First-principles data

1. Mo₃OsBe₈ intermetallic [#156]: DFT (r2SCAN) bare intraband plasma frequency ħω_p 4.13 eV, minimum unscreened plasma energy over polarizations 3.91 eV, energy of the lowest plasmon mode 8.38 eV, solar absorptance at zero transmittance 39 %, T_lum (film thickness 10 nm) 17 %, width of the hyperbolic frequency range 0.00 eV
2. La₄Pd₁₂In intermetallic [#229]: DFT (r2SCAN) bare intraband plasma frequency ħω_p 2.87 eV, energy of the lowest plasmon mode 10.11 eV, solar absorptance at zero transmittance 49 %, T_lum (film thickness 10 nm) 24 %, average interband ε₂ between 800 and 2500 nm 27
3. CuTe (copper monotelluride) [#12]: DFT (r2SCAN) bare intraband plasma frequency ħω_p 4.47 eV, minimum unscreened plasma energy over polarizations 3.14 eV, energy of the lowest plasmon mode 3.13 eV, photon-energy span of the clear window above the plasmon 0.00 eV, localized surface plasmon resonance quality factor −ε_1/ε_2 at 633 nm 0.66, solar absorptance at zero transmittance 50 %
4. AsCNb₂ MAX phase: DFT (r2SCAN) bare intraband plasma frequency ħω_p 5.10 eV, minimum unscreened plasma energy over polarizations 4.85 eV, energy of the lowest plasmon mode 21.44 eV, localized surface plasmon resonance quality factor −ε_1/ε_2 at 633 nm 0.07, solar absorptance at zero transmittance 43 %, T_lum (film thickness 10 nm) 24 %
5. Ca7SnGe2N2 [Cmmm]: DFT (r2SCAN) bare intraband plasma frequency ħω_p 1.98 eV, minimum unscreened plasma energy over polarizations 0.53 eV, energy of the lowest plasmon mode 7.71 eV, solar absorptance at zero transmittance 64 %, T_lum (film thickness 10 nm) 41 %, width of the hyperbolic frequency range 0.30 eV
6. ScMgRhCu intermetallic [#216]: DFT (r2SCAN) bare intraband plasma frequency ħω_p 5.74 eV, energy of the lowest plasmon mode 12.72 eV, localized surface plasmon resonance quality factor −ε_1/ε_2 at 633 nm 0.71, solar absorptance at zero transmittance 34 %, T_lum (film thickness 10 nm) 44 %, average interband ε₂ between 800 and 2500 nm 33
7. lanthanum nickel indium silicide (La₂Ni₄InSi₃) [#115]: DFT (r2SCAN) bare intraband plasma frequency ħω_p 4.09 eV, minimum unscreened plasma energy over polarizations 3.16 eV, energy of the lowest plasmon mode 14.38 eV, localized surface plasmon resonance quality factor −ε_1/ε_2 at 633 nm 0.09, solar absorptance at zero transmittance 43 %, T_lum (film thickness 10 nm) 33 %
8. BaPd2Si [P63/mmc]: DFT (r2SCAN) bare intraband plasma frequency ħω_p 5.75 eV, minimum unscreened plasma energy over polarizations 1.24 eV, energy of the lowest plasmon mode 10.78 eV, localized surface plasmon resonance quality factor −ε_1/ε_2 at 633 nm 0.35, solar absorptance at zero transmittance 39 %, T_lum (film thickness 10 nm) 44 %